DFT results

| compound | space group | method | result |
|---|---|---|---|
| ZrTi | No. 26 | r²SCAN | ε″ (interband, 0.5 eV) 99; ε″ (interband, 0.75 eV) 66; ε″ (interband, 1 eV) 54; ε″ (interband, 1.25 eV) 44; ε″ (interband, 1.5 eV) 34; ε″ (interband, 2 eV) 26 |
| Au2ZnAl6 | No. 71 | r²SCAN | ε″ (interband, 3 eV) 32; ε″ (interband, 5 eV) 5.5 |
| TaIr | No. 11 | r²SCAN | ε″ (interband, 0.5 eV) 27; ε″ (interband, 0.75 eV) 26; ε″ (interband, 1 eV) 23; ε″ (interband, 1.25 eV) 22; ε″ (interband, 1.5 eV) 24; ε″ (interband, 2 eV) 22 |
| Cu18Ga | No. 148 | r²SCAN | ε″ (interband, 0.5 eV) 52; ε″ (interband, 0.75 eV) 14; ε″ (interband, 1 eV) 5.8; ε″ (interband, 1.25 eV) 3.0; ε″ (interband, 1.5 eV) 1.9; ε″ (interband, 2 eV) 6.9 |
| YAuSi | No. 71 | r²SCAN | ε″ (interband, 0.5 eV) 33; ε″ (interband, 0.75 eV) 25; ε″ (interband, 1 eV) 23; ε″ (interband, 1.25 eV) 23; ε″ (interband, 1.5 eV) 22; ε″ (interband, 2 eV) 19 |
| YCoC2 | No. 38 | r²SCAN | ε″ (interband, 0.5 eV) 6.7; ε″ (interband, 0.75 eV) 24; ε″ (interband, 1 eV) 17; ε″ (interband, 1.25 eV) 16; ε″ (interband, 1.5 eV) 12; ε″ (interband, 2 eV) 11 |
| ScPd4Ag | No. 12 | r²SCAN | ε″ (interband, 3 eV) 14; ε″ (interband, 5 eV) 5.6 |
| Y5Au4Zn | No. 123 | r²SCAN | ε″ (interband, 0.5 eV) 60; ε″ (interband, 0.75 eV) 57; ε″ (interband, 1 eV) 30; ε″ (interband, 1.25 eV) 15; ε″ (interband, 1.5 eV) 9.6; ε″ (interband, 2 eV) 8.4 |
| La2AuGe3 | No. 12 | r²SCAN | ε″ (interband, 3 eV) 17; ε″ (interband, 5 eV) 8.9 |
| Sn4Sb2AsSe | No. 42 | r2SCAN+rVV10 | ε″ (interband, 0.5 eV) 98; ε″ (interband, 0.75 eV) 48; ε″ (interband, 1 eV) 33; ε″ (interband, 1.25 eV) 35; ε″ (interband, 1.5 eV) 38; ε″ (interband, 2 eV) 33 |
| AgBi | No. 194 | r2SCAN+rVV10 | ε″ (interband, 3 eV) 7.0; ε″ (interband, 5 eV) 4.7 |
| Mg2Pd3Au | No. 65 | r²SCAN | ε″ (interband, 3 eV) 9.1; ε″ (interband, 5 eV) 5.0 |